crystal	symmetry	theory	result
PbVO3Cl	Pnma	GGA-PBEsol	unit cell volume 376.6 Å³; number of formula units Z 4
indium gallium selenide (InGaSe3)	Cc	r2SCAN+rVV10	unit cell volume (20 atoms) 528.8 Å³
HfTaNb2N4	P4/mmm	GGA-PBEsol	unit cell volume 85.59 Å³; number of formula units Z 1
zinc nickel oxide (ZnNi3O4)	Pm-3m	r²SCAN	unit cell volume (8 atoms) 73.52 Å³
Cs2Ge3Te5	C2/m	r2SCAN+rVV10	unit cell volume (Z = 2) 750.5 Å³
barium zirconium tin oxide (Ba3Zr2SnO9)	Cmmm	rigid-ion Morse (force field)	unit cell volume 436.0 Å³; number of formula units Z 2
zinc vanadium oxide (Zn2V3O8)	P6_3mc	r2SCAN+U	unit cell volume 274.0 Å³; number of atoms in the cell 26; volume per atom 10.54 Å³
potassium gold chloride (K4AuCl3)	Pm-3m	GGA-PBEsol	unit cell volume 256.0 Å³; number of formula units Z 1; volume per atom 32.00 Å³